Calculated properties

barium copper manganese selenide (BaCuMnSe₃) (space group P2₁/m) | HSE | theoretical Eg (one spin channel): 1.86 eV